First-principles data

crystal, space group, theory, remark, result, expt.
amorphous silicon calcium oxide (Si₀.₈₃Ca₀.₁₇O₁.₈₃), -, r2SCAN+rVV10, a learned potential made the glass; this method failed its lab check; its conductivities tend to be low, thermal conductivity at 100 K from Allen-Feldman theory 0.449 W/mK; thermal conductivity at 150 K from Allen-Feldman theory 0.616 W/mK; thermal conductivity at 200 K from Allen-Feldman theory 0.730 W/mK; thermal conductivity at 250 K from Allen-Feldman theory 0.812 W/mK; thermal conductivity at 400 K from Allen-Feldman theory 0.957 W/mK; thermal conductivity at 500 K from Allen-Feldman theory 1.01 W/mK, -
Bi₂SbTe₃, P3̄m1, HSE06, -, calculated band gap 0.0 eV, -
Ba2YAlS5, Cmc21, HSE06, -, calculated smallest valence-to-conduction band separation at the same k-point 3.17 eV; calculated SOC-corrected band gap 3.00 eV, -
ZrNbAl, P63/mmc, TM, -, mean atomic volume 19 Å3/atom, -
copper nickel tin selenide, P1, r2SCAN, -, ⟨q_Bader⟩(Cu) 0.44 e; ⟨q_Bader⟩(Ni) 0.59 e; ⟨q_Bader⟩(Sn) 1.19 e; ⟨q_Bader⟩(Se) -0.66 e, -
SiO2, C2221, r2SCAN, -, ΔE_hull 9 meV/atom; cohesive energy of the solid 6.46 eV/atom; ρ 2.23 g/cm³, "density 2.26 g/cm³ (α-tridymite, natural mineral); SiO2 (cristobalite): cohesive energy 1845 kJ/mol"
Nb₅CrW₄, Cm, PBEsol, -, mean atomic volume 16 Å3/atom, -
Zr₄C₂BiSb, P6̄m2, r2SCAN, -, centre of gravity of the occupied Bi 6p states with respect to the Fermi energy -3.43 eV; Sb 5s PDOS per atom integrated over occupied states 1.6; centre of gravity of the occupied Sb 5s states with respect to the Fermi energy -9.84 eV; Sb 5p PDOS per atom integrated over occupied states 3.6; centre of gravity of the occupied Sb 5p states with respect to the Fermi energy -3.24 eV, -
Ga₇Te₁₀(011̄2)/LaYO₃(100) interface, -, r2SCAN+rVV10, -, separation work 0.84 J m⁻²; shortest interatomic distance across the interface 1.85 Å; interface dipole potential 1.40 eV, -
InAl7N8, Cm, r2SCAN, -, density of states effective mass for electrons 0.30 m_e; effective density of states for electrons at T = 300 K 4e+18 per cm³; ΔE to next CB 1.48 eV; effective mass of a hole (m*h) 2.4 m_e; valence-band density-of-states effective mass 3.5 m_e; NV (300 K) 1.6e+20 per cm³, -
C18H4F10N2O, P1, r2SCAN+rVV10, -, Vzz(O) 13.7 ×10²¹ V/m²; (Vxx − Vyy)/Vzz at the O site 0.17; O quadrupolar coupling constant CQ (absolute value) 8.46 MHz; highest ν_NQR(O) 2.52 MHz, -
Pd₄Pt₃Cu₂, C2/m, r2SCAN, -, mean atoms-in-molecules (AIM) basin volume for Pd 14.4 Å^3; mean atoms-in-molecules (AIM) basin volume for Pt 16.7 Å^3; mean atoms-in-molecules (AIM) basin volume for Cu 10.6 Å^3, -